DFT results

Task: estimate the DFT-r2SCAN result for MAB phase Mn2AlB2 [Cmmm].
Answer: rms displacement at 298 K (B, a) 0.058 Å, rms displacement at 298 K (B, b) 0.067 Å and rms displacement at 298 K (B, c) 0.068 Å

Q: What does r²SCAN+rVV10 give for As$_4$Ba$_3$Mg$_2$ [C2/m]?
A: The rms displacement at 298 K (As, a) is 0.096 Å, the rms displacement at 298 K (As, b) is 0.108 Å and the rms displacement at 298 K (As, c) is 0.098 Å.

Task: estimate the DFT-r2SCAN result for Ba$_2$F$_2$Se$_2$Zn [P-4m2].
Answer: rms displacement at 298 K (Ba, c) 0.107 Å, rms displacement at 298 K (Ba, perpendicular to c) 0.091 Å, rms displacement at 298 K (Zn, c) 0.100 Å, rms displacement at 298 K (Zn, perpendicular to c) 0.112 Å, rms displacement at 298 K (Se, c) 0.105 Å and rms displacement at 298 K (Se, perpendicular to c) 0.098 Å

Q: What does r²SCAN+rVV10 give for Ba$_2$BrHO [P3m1]?
A: The rms displacement at 298 K (Br, c) is 0.114 Å and the rms displacement at 298 K (Br, perpendicular to c) is 0.135 Å.

Q: What does DFT-r2SCAN give for S$_3$Sr$_2$Zn [Pnma]?
A: The rms displacement at 298 K (Sr, a) is 0.105 Å, the rms displacement at 298 K (Sr, b) is 0.091 Å, the rms displacement at 298 K (Sr, c) is 0.103 Å, the rms displacement at 298 K (Zn, a) is 0.097 Å, the rms displacement at 298 K (Zn, b) is 0.100 Å and the rms displacement at 298 K (Zn, c) is 0.099 Å.

Q: What does DFT-r2SCAN give for Ca$_4$F$_2$O$_3$ [C2/m]?
A: The rms displacement at 298 K (Ca, a) is 0.080 Å, the rms displacement at 298 K (Ca, b) is 0.074 Å, the rms displacement at 298 K (Ca, c) is 0.076 Å, the rms displacement at 298 K (O, a) is 0.081 Å, the rms displacement at 298 K (O, b) is 0.077 Å and the rms displacement at 298 K (O, c) is 0.082 Å.

Task: estimate the DFT-r2SCAN result for MoNiP$_8$ [P-31c].
Answer: rms displacement at 298 K (Mo, c) 0.060 Å, rms displacement at 298 K (Mo, perpendicular to c) 0.059 Å, rms displacement at 298 K (Ni, c) 0.057 Å, rms displacement at 298 K (Ni, perpendicular to c) 0.057 Å, rms displacement at 298 K (P, c) 0.064 Å and rms displacement at 298 K (P, perpendicular to c) 0.064 Å

Q: What does DFT-r2SCAN give for promethium oxide (Pm$_2$O$_3$) [P-3m1]?
A: The rms displacement at 298 K (Pm, c) is 0.070 Å, the rms displacement at 298 K (Pm, perpendicular to c) is 0.072 Å, the rms displacement at 298 K (O, c) is 0.090 Å and the rms displacement at 298 K (O, perpendicular to c) is 0.088 Å.

Task: estimate the DFT-r2SCAN result for Cu$_2$GeMnSe$_4$ [Pmn2$_1$].
Answer: rms displacement at 298 K (Cu, a) 0.135 Å, rms displacement at 298 K (Cu, b) 0.139 Å, rms displacement at 298 K (Cu, c) 0.130 Å, rms displacement at 298 K (Mn, a) 0.120 Å, rms displacement at 298 K (Mn, b) 0.129 Å and rms displacement at 298 K (Mn, c) 0.121 Å

Q: What does r²SCAN+rVV10 give for As$_2$BaMgSr [Cmc2$_1$]?
A: The rms displacement at 298 K (Mg, a) is 0.098 Å, the rms displacement at 298 K (Mg, b) is 0.113 Å, the rms displacement at 298 K (Mg, c) is 0.115 Å, the rms displacement at 298 K (As, a) is 0.092 Å, the rms displacement at 298 K (As, b) is 0.105 Å and the rms displacement at 298 K (As, c) is 0.101 Å.

Task: estimate the DFT-r2SCAN result for Ga$_5$P$_3$Se$_3$ [Pmm2].
Answer: rms displacement at 298 K (Ga, a) 0.091 Å, rms displacement at 298 K (Ga, b) 0.090 Å, rms displacement at 298 K (Ga, c) 0.092 Å, rms displacement at 298 K (P, a) 0.081 Å, rms displacement at 298 K (P, b) 0.084 Å and rms displacement at 298 K (P, c) 0.083 Å

Q: What does DFT-r2SCAN give for AgSScSe$_2$Sr [Cmcm]?
A: The rms displacement at 298 K (S, a) is 0.092 Å, the rms displacement at 298 K (S, b) is 0.105 Å and the rms displacement at 298 K (S, c) is 0.116 Å.